First-principles data

r²SCAN+DMFT at 600 K with a fixed double counting gives Fe2MoAl [Fm-3m] a proportion of states on the magnetic ions at the poorer edge of the DMFT band gap, defined as 0 if the gap is absent or set by a broad band of 0.00 %.

r²SCAN and r²SCAN+rVV10 predicts that tellurium disulfide (TeS2) [C2] (remark: signs depend on the cell's orientation) has an electro-optic tensor element r52 of 1.64 pm/V and an electro-optic tensor element r41 of 0.96 pm/V.

DFT (r2SCAN) predicts that Y3Rh2Ag [P4/mmm] ((001) in-plane biaxial strain of -1.5%) has a frequency of the lowest Γ-point optical mode (negative values denote imaginary frequencies) of 61.23 cm-1.

HSE06 + SOC predicts that rhombohedral silver bismuth diselenide [R-3m] has a relaxation-time-normalized electrical conductivity of the undoped crystal parallel to the a axis at 300 K of 0.0022 ×10¹⁸ per Ω m s, a relaxation-time-normalized electrical conductivity of the undoped crystal parallel to the a axis at 600 K of 0.29 ×10¹⁸ per Ω m s, a relaxation-time-normalized electrical conductivity of the undoped crystal parallel to the a axis at 900 K of 1.9 ×10¹⁸ per Ω m s, an intrinsic σ/τ along c at 300 K of 0.0011 ×10¹⁸ per Ω m s, an intrinsic σ/τ along c at 600 K of 0.14 ×10¹⁸ per Ω m s and an intrinsic σ/τ along c at 900 K of 0.94 ×10¹⁸ per Ω m s.

r²SCAN+rVV10 predicts that Aea2 Si2CN4(100) on I4/mmm CaO2(001) has a work of separation of 1.21 J/m², a d_min (film–substrate) of 1.76 angstrom and an interface dipole (ID) of 2.22 eV.

hybrid DFT (HSE06) gives Ti incorporated on the Ta sublattice in copper(II) tantalate (CuTa2O6) [Imm2] (sublattice concentration 1/8) a lattice parameter along the a axis of 5.584 angstrom, a b lattice parameter of 7.478 angstrom, a lattice parameter c of 5.208 angstrom, an average distance from the dopant site to its 6 nearest neighbors of 2.010 angstrom and a relative change in mean atomic volume of -0.005 %.

hybrid DFT (HSE06) predicts that Ba5Bi3O [I4/mcm] has a calculated electronic band gap of 0.4 eV.

r²SCAN+rVV10 gives CH7F5N6O2S [P-1] a 2p orbital population per N atom (occupied states) of 3.5, a barycentre of the filled part of the N 2p band referenced to the valence band edge Ev of -4.70 eV, a 3p orbital population per S atom (occupied states) of 1.3, a barycentre of the filled part of the S 3p band referenced to the valence band edge Ev of -10.14 eV, a 2p orbital population per F atom (occupied states) of 5.3 and a barycentre of the filled part of the F 2p band referenced to the valence band edge Ev of -5.50 eV.